Calculated properties

| Compound | Space group | Functional | Result |
|---|---|---|---|
| YPdSi₂ | Cmcm | r²SCAN+rVV10 | volume of the unit cell (16 atoms) 283.0 Å³ |
| MgHgS₂ | Cm | DFT (r2SCAN) | volume of the unit cell 388.6 Å³; number of formula units Z 4; volume per atom 24.29 Å³ |
| Sc₂SCl₂ | P-3m1 | DFT (r2SCAN) | volume of the unit cell (Z = 1) 107.3 Å³ |
| disodium peroxide | Cmce | r²SCAN+D3(BJ)-ATM | volume of the unit cell (16 atoms) 200.5 Å³; volume per atom 12.53 Å³ |
| WSi₄C₅ | R3m | PET-OMat-S (machine-learned potential) | volume of the unit cell (hexagonal axes, 30 atoms) 329.4 Å³ |
| Cs2NaTlSb2 | Ibam | r²SCAN+rVV10 | volume of the unit cell (24 atoms) 943.7 Å³ |
| Cs2SnI6 | Fm-3m | PET-MAD-S 1.6 (machine-learned potential) | volume of the unit cell (Z = 4) 1618 Å³ |
| CaCo₂Si₅ | P4mm | DFT (r2SCAN) | volume of the unit cell 115.7 Å³; number of atoms in the cell 8 |